Simulation summary

DFT (r2SCAN) predicts that La₃Zn₂In₂ in C2/m has an intraband plasma frequency of 2.77 eV, a Fermi-surface rms average of vF of 3.13 ×10⁵ m/s, a λ × ρ0 of 22.0 ×10⁻¹⁶ Ω m², a ħω_p,min of 2.14 eV, a maximum plasma frequency of 3.55 eV and a best-axis ρλ of 14.8 ×10⁻¹⁶ Ω m².

DFT (r2SCAN) predicts that LaRu2B2 in Fddd has an intraband plasma frequency of 2.76 eV, a Fermi-surface rms average of vF of 3.39 ×10⁵ m/s, a λ × ρ0 of 24.6 ×10⁻¹⁶ Ω m², a ħω_p,min of 2.09 eV, a maximum plasma frequency of 3.09 eV and a best-axis ρλ of 19.7 ×10⁻¹⁶ Ω m².

DFT (r2SCAN) predicts that Nb₄Zn in Fmmm has an intraband plasma frequency of 6.16 eV, a Fermi-surface rms average of vF of 5.58 ×10⁵ m/s, a λ × ρ0 of 7.86 ×10⁻¹⁶ Ω m², a ħω_p,min of 4.78 eV, a maximum plasma frequency of 7.21 eV and a best-axis ρλ of 5.67 ×10⁻¹⁶ Ω m².

DFT (r2SCAN) predicts that Sc4CSeS2 in P2/m has an intraband plasma frequency of 3.29 eV, a Fermi-surface rms average of vF of 4.65 ×10⁵ m/s, a λ × ρ0 of 22.2 ×10⁻¹⁶ Ω m², a ħω_p,min of 2.67 eV, a maximum plasma frequency of 3.68 eV and a best-axis ρλ of 18.1 ×10⁻¹⁶ Ω m².